Simulation summary

When Pd6Ag5Bi [Immm] is calculated with r²SCAN, the unit cell volume (24 atoms) is 399.8 Å³.
We ran r²SCAN+rVV10 on CdI2-type SiS2 [P-3m1] and found that its unit cell volume is 54.73 Å³ and its number of formula units Z is 1.
We ran BEEF-vdW on YScSi [I4/mmm] and found that its unit cell volume (Z = 4) is 271.9 Å³.
We ran PET-MAD-S 1.6 (machine-learned potential) on Nb2W6Mo3 [C2/m] and found that its unit cell volume is 357.0 Å³ and its number of formula units Z is 2.
When ordered ScAs0.5Sb0.5 [P4/mmm] is calculated with TM, the unit cell volume (4 atoms) is 90.12 Å³ and the volume per atom is 22.53 Å³.
When BeZn4Te5 [I-4m2] is calculated with SOGGA, the unit cell volume is 528.3 Å³ and the number of formula units Z is 2.
When CaSn4Te5 [Immm] is calculated with r²SCAN+rVV10, the unit cell volume (20 atoms) is 638.6 Å³.
We ran r²SCAN on Sm4EuNi3C [Cmcm] and found that its unit cell volume (Z = 4) is 806.0 Å³ and its volume per atom is 22.39 Å³.
When TaO [R-3m] is calculated with r²SCAN, the unit cell volume (hexagonal axes, 6 atoms) is 65.88 Å³.
When MoReO6 [Pn-3] is calculated with r²SCAN+U, the unit cell volume is 419.8 Å³ and the number of atoms in the cell is 32.
We ran PBE+U on Li2HgV3O8 [P-1] and found that its unit cell volume (14 atoms) is 165.8 Å³.
When Ca4B2O6BrCl [P3m1] is calculated with PBEsol, the unit cell volume is 213.8 Å³, the number of atoms in the cell is 14 and the volume per atom is 15.27 Å³.
We ran r²SCAN on Ga3AlN2Sb2 [R3m] and found that its unit cell volume (hexagonal axes) is 437.8 Å³ and its number of formula units Z is 3.
We ran PBEsol on AuLi4 [R-3m] and found that its unit cell volume (hexagonal axes, 15 atoms) is 261.7 Å³ and its volume per atom is 17.45 Å³.
We ran HSE06+D3 on ZrSe2 [P-3m1] and found that its unit cell volume is 71.40 Å³, its number of atoms in the cell is 3 and its volume per atom is 23.80 Å³.
When NaPuSnCl6 [P-31c] is calculated with r²SCAN+U, the unit cell volume (18 atoms) is 524.3 Å³ and the volume per atom is 29.13 Å³.
We ran MACE-MPA-0 (machine-learned potential) on SmPtNiSi2 [I4mm] and found that its unit cell volume is 167.4 Å³ and its number of formula units Z is 2.
We ran PBE on Cd2STe [R3m] and found that its unit cell volume (hexagonal axes) is 371.4 Å³ and its number of formula units Z is 3.
We ran PBE on CoCu2 [C2/m] and found that its unit cell volume is 140.3 Å³, its number of formula units Z is 4 and its volume per atom is 11.69 Å³.
When KCdCO3F [P-6m2] is calculated with SevenNet-0+D3(BJ) (machine-learned potential), the unit cell volume (Z = 1) is 99.25 Å³.
We ran Stillinger-Weber (force field) on CdHg4Zn3Se8 [R3m] and found that its unit cell volume (hexagonal axes) is 1242 Å³, its number of formula units Z is 3 and its volume per atom is 25.88 Å³.
We ran r²SCAN+U+rVV10 on K2MoI2Cl4 [C2/m] and found that its unit cell volume (18 atoms) is 558.9 Å³ and its volume per atom is 31.05 Å³.
When Hf4CP [R3m] is calculated with r²SCAN, the unit cell volume (hexagonal axes, 18 atoms) is 323.3 Å³.
We ran r²SCAN+rVV10 on KLaTe2 [R-3m] and found that its unit cell volume (hexagonal axes, Z = 3) is 460.6 Å³.